First-principles data

Crystal  Functional  Remark  Ec − EF at the interface [eV]  EF − Ev at the interface [eV]
Y3Au2/GaSb(100) Schottky contact  r2SCAN with HSE06 band edges  this method failed its lab check  0.30  0.24